DFT results

According to r2SCAN+rVV10, Nd4B4O11F2 [C2/c] (remark: 4f moments left out) has a total magnetic moment per atom of 0.0 μB/atom.

According to r2SCAN, the (10-10) LaPtIn surface [P-62m] (outermost layer a half-occupied layer of LaPtIn, subsurface In) has a vacuum work function of 3.5 eV.

According to r2SCAN with HSE06 band edges, In-site Ce in InGaN2 [I-42d] (reservoirs: phases into which the host would decompose) (remark: further charges may be stable) has a formation energy (E_F = E_g/2) of 0.38 eV.

According to r2SCAN, Fe3Co5 [Cmmm] has a bulk elastic modulus of 200 GPa.

According to r2SCAN, Sc2PtS [Cmcm] has a plasma frequency of 3.87 eV, a root-mean-square Fermi velocity of 4.67 ×10⁵ m/s, a λ × ρ_0 of 17.2 ×10⁻¹⁶ Ω m², a smallest intraband plasma frequency of 1.71 eV, a largest principal value of ω_p of 4.69 eV and a product of bulk resistivity and mean free path (ρ_0λ) along the optimal axis of 12.3 ×10⁻¹⁶ Ω m².

At the r2SCAN+rVV10 level, the (100) surface of rock-salt SrS [Fm-3m] shows a surface electron affinity χ from a semilocal functional of 2.09 eV and an E_vac − E_VBM (semilocal DFT) of 4.85 eV.

According to r2SCAN+rVV10, AgGaSiSe4 [I-4] has an in-plane (ab) electron effective mass of 0.19 m₀ and a m_e*[001] of 0.43 m₀.

At the PBEsol level, MgZn3Se4 [P-4m2] shows a conduction-band effective mass of 0.11 m₀.